Calculations on rhombohedral rubidium yttrium protactinium selenide (Rb4Y3PaSe8) (R-3m, no. 166) with r2SCAN+rVV10 yield a formation enthalpy of -1.90 eV atom⁻¹. Calculations on Mg2MnIrO6 (R3) with r2SCAN+U yield a d ln M/d ln V of 2.75 and a bulk modulus (K) of 150 GPa. With r2SCAN+U, we obtain for Tl2Fe(SO4)2·6H2O (P21/c) a formation enthalpy of -1.30 eV atom⁻¹. With r2SCAN shifted to the HSE06 gap, we obtain for orthorhombic lanthanum tungsten nitride (La2WN4) (Fddd, no. 70) a long-wavelength index of refraction of 2.53, a high-frequency dielectric constant of 6.42, a refractive index n (λ = 589 nm) of 2.68, a Δn (long-wavelength limit) of 0.108, a 589 nm birefringence of 0.125 and a direct absorption onset at α = 1 μm⁻¹ of 2.79 eV. Calculations on orthorhombic cesium gold telluride (CsAuTe) (Pmma, no. 51) with r2SCAN+rVV10 yield an elastic constant C44 of 5.6 GPa, an elastic constant C55 of 13.2 GPa and an elastic constant C66 of 10.9 GPa. With DFT (r2SCAN), we obtain for alpha-calcium pentafluoroaluminate a bulk elastic modulus of 86 GPa. With r2SCAN+rVV10, we obtain for the (111) surface of InTe (Fm-3m) (ending in half a plane of In over Te) a change in distance of the outermost In atoms from the slab midplane on relaxation of -0.04 Å. Calculations on triclinic CuZn10Ga3Al4TaV5N24 (P1, no. 1) with DFT (r2SCAN) yield a formation enthalpy of -0.76 eV atom⁻¹. Calculations on the (110) facet of cubic cesium sodium chromium fluoride (Cs2NaCrF6) (Fm-3m, no. 225) (9.2 Å thick film) with LDA+U yield a surface ionization potential (IP) of 5.76 eV. Calculations on Ta3In (Pm-3n) with DFT-PBEsol yield an electronic density of states near the Fermi level (within about 0.2 eV) of 1.407 states/eV per atom, an elastic modulus C11 of 298.8 GPa, an elastic modulus C12 of 127.5 GPa and an elastic modulus C44 of -5.90 GPa. With r2SCAN+rVV10 shifted to the HSE06 gap, we obtain for rhombohedral RbCeTeSe (R3m, no. 160) a computed absorption threshold measured from the band-gap energy of 0.12 eV, a direct absorption onset at α = 10 μm⁻¹ of 3.89 eV, an α_dir(589 nm) of 0.00 per μm and a photovoltaic efficiency limit of a 0.5 μm film from direct optical transitions of 7.2 %. With DFT (r2SCAN), we obtain for diffusion of interstitial Cu in wurtzite beryllium oxide (q=0, unpaired electrons: 1) (remark: this method missed its lab check) a (0 0 1) in-plane migration barrier of 0.68 eV.